formula; space group; case; theory; remark; result
CoGa2O5; P-1; -; r²SCAN+U; -; volume per atom 10.8 Å^3/atom
SrGe7P10; P1; -; the study of doping limits (r²SCAN, against HSE06's band edges); -; n-type doping limit below the CBM 0.02 eV
C30H20Co2N6O8; P-1; -; DFT-HSE06; -; calculated minimum direct energy gap 3.24 eV
Mg2Ti2Se5; I4/mmm; -; r²SCAN+rVV10; -; "mass density 4.79 g cm⁻³; energy above the lowest-energy combination of other phases 151 meV atom⁻¹; cohesive energy per atom 4.26 eV atom⁻¹; DOS at E_F 0.31 per eV per atom"
YSF(0001) [P63/mmc] with a MgAl2Se4(0001) [R-3m] overlayer; -; -; r²SCAN+rVV10 with HSE06 band edges; -; "valence-band edge of MgAl2Se4 above that of YSF 1.35 eV; conduction-band edge of MgAl2Se4 above that of YSF -0.22 eV"
Nb2C (diniobium carbide); P-3m1; Pb atom occupying a Nb lattice site, 1 in 18; vdW-DF3-opt1; doubtful: it includes the strain energy of another functional's geometry; ΔE_sub 3.63 eV
C6H7BrO4; P-1; -; r²SCAN+rVV10; -; "rigidity modulus 7.4 GPa; elastic modulus 18.2 GPa; negative ratio of transverse to axial strain 0.23; mass density 2.02 g cm⁻³; bulk modulus 11.2 GPa; universal anisotropy factor A_U 0.63"
InTeBr; C2/m; -; rev-vdW-DF2; -; directionally averaged hole effective mass (harmonic mean) 0.692 m_e
Al3CrS6; R3; -; DFT-r2SCAN; -; "mass density 3.06 g cm⁻³; energy above the lowest-energy combination of other phases 38 meV atom⁻¹; cohesive energy per atom 4.37 eV atom⁻¹"
Mg2Al3CrS8; R-3m; -; Boltzmann equation in r²SCAN; without scattering by spins; "ratio of κ_L in the most conductive direction to that in the least conductive at 300 K (Boltzmann transport, r²SCAN) 1.20; r2SCAN BTE phonon thermal conductivity κ_ph in the direction of poorest heat conduction at 300 K 11.52 W/mK; average lattice thermal conductivity at 300 K (r2SCAN) 12.27 W/mK"
Cm4Rh3Cu; Pmm2; -; DFT-r2SCAN; -; total moment μ_tot 0.00 μB per formula unit
ErMgSn; I4/mmm; -; DFT-r2SCAN; -; interband ε_2 averaged over 800–2500 nm 23
Sr2SnO4; P42/ncm; -; the study of doping limits (r²SCAN, against HSE06's band edges); -; p-type doping limit relative to the valence band maximum 0.95 eV
CsMnBiCl6; P312; -; rSCAN; -; maximum site-projected spin moment 4.525 μ_B
C4H12O14P2Zn; P-1; -; r²SCAN+rVV10; -; "F_vib(50 K) 181 meV atom⁻¹; F_vib(100 K) 180 meV atom⁻¹; F_vib(200 K) 174 meV atom⁻¹; F_vib(298 K) 163 meV atom⁻¹; F_vib(600 K) 109 meV atom⁻¹; F_vib(1000 K) -5 meV atom⁻¹"
LiZrCoSn; F-43m; -; DFT-r2SCAN; -; "rigidity modulus 81.0 GPa; elastic modulus 200 GPa; negative ratio of transverse to axial strain 0.24; mass density 7.46 g cm⁻³; bulk modulus 127 GPa; universal anisotropy factor A_U 0.04"